DFT results

Calculations on NiS2 in No. 58 with DFT (r2SCAN) yield a unit cell volume of 93.78 Å³ and a number of atoms in the cell of 6. Calculations on MnCu3 in Pm-3m with MACE-MPA-0 (machine-learned potential) (remark: not the ground state) yield a volume of the conventional unit cell (Z = 1) of 50.81 Å³ and a volume per atom of 12.70 Å³. Calculations on ordered In0.8Al0.2N in No. 8 with GFN1-xTB (tight binding) yield a cell volume (20 atoms) of 324.9 Å³. Calculations on BiSnIn in No. 107 with DFT (r2SCAN) yield a conventional cell volume (6 atoms) of 171.4 Å³. With hybrid DFT (HSE06), we obtain for Ga8As7P in F-43m a volume of the conventional unit cell of 1446 Å³, a number of formula units Z of 4 and a volume per atom of 22.59 Å³. With rev-vdW-DF2, we obtain for Ga2TeSe in No. 156 a conventional cell volume of 222.1 Å³ and a number of formula units Z of 2. Calculations on HfNb2VC4 in R3m with rev-vdW-DF2 yield a cell volume (hexagonal axes, 24 atoms) of 263.6 Å³. Calculations on Cs2LuF5 in Amm2 with DFT (r2SCAN) yield a unit cell volume of 326.9 Å³, a number of formula units Z of 2 and a volume per atom of 20.43 Å³. Calculations on TiGaO3F in No. 84 with DFT (r2SCAN) yield a unit cell volume (48 atoms) of 499.7 Å³. Calculations on NiYCaSi2 in No. 12 with DFT (r2SCAN) yield a conventional cell volume (Z = 4) of 385.0 Å³. Calculations on VCrCsF6 in No. 74 with DFT (r2SCAN) yield a cell volume V of 567.0 Å³, a number of atoms in the cell of 36 and a volume per atom of 15.75 Å³. With DFT (r2SCAN), we obtain for InCdLaMg in No. 216 a cell volume V of 418.0 Å³ and a number of atoms in the cell of 16. With hybrid DFT (HSE06), we obtain for Ag4CaSr in No. 8 a cell volume V of 302.6 Å³ and a number of formula units Z of 2. With MS2, we obtain for Hg3CdS3Se in No. 38 a volume of the unit cell of 427.0 Å³ and a number of formula units Z of 2. Calculations on Zr2PtSi2 in C2/m with DFT (r2SCAN) yield a unit cell volume (Z = 4) of 342.2 Å³. Calculations on Ru3Ir in Pmm2 with DFT (r2SCAN) yield a unit cell volume of 54.63 Å³, a number of atoms in the cell of 4 and a volume per atom of 13.66 Å³. Calculations on WHfCrN3 in No. 156 with r2SCAN+rVV10 yield a volume of the conventional unit cell (Z = 1) of 59.96 Å³ and a volume per atom of 9.994 Å³. Calculations on Al2In2S5O in No. 5 with DFT-PBEsol yield a unit cell volume of 354.9 Å³, a number of atoms in the cell of 20 and a volume per atom of 17.75 Å³. Calculations on Al3Pt2Sc in No. 191 with r2SCAN+SOC yield a volume of the unit cell of 99.24 Å³ and a number of atoms in the cell of 6. Calculations on Pt2Al3 in P-3m1 with EAM (force field) yield a volume of the unit cell (5 atoms) of 82.03 Å³. With OFR2, we obtain for Pt2WNb in No. 47 a volume of the unit cell (4 atoms) of 62.08 Å³ and a volume per atom of 15.52 Å³. Calculations on cubic SnCaO3 with rigid-ion Morse (force field) yield a unit cell volume (Z = 1) of 64.70 Å³. With r2SCAN+rVV10, we obtain for half-Heusler NiScSb in No. 216 a unit-cell volume (Z = 4) of 222.2 Å³. With MS0, we obtain for Pd4FeSc5 in No. 123 a cell volume of 173.4 Å³ and a number of formula units Z of 1.